Calculated properties

VAlO₄ in Fd3̄m, no. 227 / PBEsol+DMFT / largest screened d-shell local moment in the paramagnetic phase: 0.020 μ_B / largest instantaneous d-electron local moment: 1.471 μ_B
Fe3As in P63/mmc / PBEsol+DMFT / largest screened d-shell local moment in the paramagnetic phase: 1.829 μ_B / largest instantaneous d-electron local moment: 2.360 μ_B / quasiparticle mass enhancement: 4.972
AgCrP2S6 in P2/c / PBEsol+DMFT (remark: not the ground state) / largest screened d-shell local moment in the paramagnetic phase: 3.144 μ_B / largest instantaneous d-electron local moment: 3.351 μ_B
Al₂CoLu in Cmcm, no. 63 / PBEsol+DMFT / largest screened d-shell local moment in the paramagnetic phase: 0.125 μ_B / largest instantaneous d-electron local moment: 1.356 μ_B / quasiparticle mass enhancement: 1.149
NiZrAs in Cmcm, no. 63, biaxial ε_∥ = -1.6%, (001) plane / PBEsol+DMFT / largest screened d-shell local moment in the paramagnetic phase: 0.073 μ_B / largest instantaneous d-electron local moment: 1.041 μ_B / quasiparticle mass enhancement: 1.102
V3NbAl2N2 in P3m1, -3% biaxial strain in the (11-20) plane / PBEsol+DMFT / largest screened d-shell local moment in the paramagnetic phase: 0.294 μ_B / largest instantaneous d-electron local moment: 1.863 μ_B / quasiparticle mass enhancement: 1.299
AgCuSe2 in P21/c / PBEsol+DMFT / largest screened d-shell local moment in the paramagnetic phase: 0.006 μ_B / largest instantaneous d-electron local moment: 0.299 μ_B / quasiparticle mass enhancement: 1.000
W3Cr in Pm-3n / PBEsol+DMFT / largest screened d-shell local moment in the paramagnetic phase: 0.202 μ_B / largest instantaneous d-electron local moment: 1.998 μ_B / quasiparticle mass enhancement: 1.132
In₃Co₄Mn in R3̄m, no. 166 / PBEsol+DMFT / largest screened d-shell local moment in the paramagnetic phase: 3.589 μ_B / largest instantaneous d-electron local moment: 3.739 μ_B
Hf2RuAl3 in R-3m / PBEsol+DMFT / largest screened d-shell local moment in the paramagnetic phase: 0.077 μ_B / largest instantaneous d-electron local moment: 1.468 μ_B / quasiparticle mass enhancement: 1.031
Mg2ZnY2Mn in I4mm / PBEsol+DMFT / largest screened d-shell local moment in the paramagnetic phase: 3.518 μ_B / largest instantaneous d-electron local moment: 3.625 μ_B
Co₈Mn₃Si₅ in Pm3̄m, no. 221 / PBEsol+DMFT / largest screened d-shell local moment in the paramagnetic phase: 3.334 μ_B / largest instantaneous d-electron local moment: 3.525 μ_B